1. KZn13 (Fm-3c): r2SCAN permittivity at 633 nm (ε1) -17, permittivity at 633 nm (ε2) 36
2. Ca4LaTe5 (I4/mmm): r²SCAN+rVV10 permittivity at 633 nm (ε1) 5.3, permittivity at 633 nm (ε2) 0.70
3. Sr3Mg3Sn8 (Immm, orthorhombic): r2SCAN permittivity at 633 nm (ε1) -1.4, permittivity at 633 nm (ε2) 16
4. Fe2IrPt (P4/mmm): r2SCAN permittivity at 633 nm (ε1) 6.3, permittivity at 633 nm (ε2) 41
5. Ba2Au2In (C2/c, monoclinic): r2SCAN permittivity at 633 nm (ε1) -8.1, permittivity at 633 nm (ε2) 14
6. TiNi2Pd (P4/mmm, tetragonal): r2SCAN permittivity at 633 nm (ε1) -0.68, permittivity at 633 nm (ε2) 45
7. Ca6MgZn5 (Cmmm, orthorhombic): r2SCAN permittivity at 633 nm (ε1) -3.1, permittivity at 633 nm (ε2) 11
8. Sc2Au3Zn (P-3m1, trigonal): r2SCAN permittivity at 633 nm (ε1) -6.3, permittivity at 633 nm (ε2) 8.9
9. Cu5AgAl2 (Pbam, orthorhombic): r2SCAN permittivity at 633 nm (ε1) -7.8, permittivity at 633 nm (ε2) 2.9
10. Ba2AuTe2F2 (P-4m2, tetragonal): r²SCAN+rVV10 permittivity at 633 nm (ε1) 4.2, permittivity at 633 nm (ε2) 2.0
11. Nb4ZnGa (P4/mcc, tetragonal): r2SCAN permittivity at 633 nm (ε1) 0.69, permittivity at 633 nm (ε2) 26
12. Sc2NiGe2 (P4/mbm): r2SCAN permittivity at 633 nm (ε1) 9.3, permittivity at 633 nm (ε2) 21
13. CaRh2Sb2 (C2/m, monoclinic): r2SCAN permittivity at 633 nm (ε1) 1.9, permittivity at 633 nm (ε2) 17
14. LaIrPtAl2 (P4/nmm, tetragonal): r2SCAN permittivity at 633 nm (ε1) -2.2, permittivity at 633 nm (ε2) 20
15. Mg5Ge2Bi2 (Cmce, orthorhombic): r2SCAN permittivity at 633 nm (ε1) 7.4, permittivity at 633 nm (ε2) 27
16. NdPdSn (P-62m): r2SCAN permittivity at 633 nm (ε1) 2.8, permittivity at 633 nm (ε2) 18
17. SrCaB12 (P4/mmm, tetragonal): r2SCAN permittivity at 633 nm (ε1) 10, permittivity at 633 nm (ε2) 0.14
18. Ni4SnAs3 (Imm2, orthorhombic): r2SCAN permittivity at 633 nm (ε1) -7.8, permittivity at 633 nm (ε2) 15
19. Y2Al3Ge2 (C2/m, monoclinic): r2SCAN permittivity at 633 nm (ε1) 4.3, permittivity at 633 nm (ε2) 28
20. Zr2Pd4Pt (C2/m): r2SCAN permittivity at 633 nm (ε1) 7.8, permittivity at 633 nm (ε2) 18
21. Pd2SbTe2 (C2/m, monoclinic): r2SCAN permittivity at 633 nm (ε1) -13, permittivity at 633 nm (ε2) 21
22. NiPdZn2 (Fm-3m): r2SCAN permittivity at 633 nm (ε1) -2.0, permittivity at 633 nm (ε2) 12
23. Sc4PdGa2Al (R-3m, rhombohedral): r2SCAN permittivity at 633 nm (ε1) 1.7, permittivity at 633 nm (ε2) 18
24. Au3Al (C2/m, monoclinic): r2SCAN permittivity at 633 nm (ε1) -12, permittivity at 633 nm (ε2) 14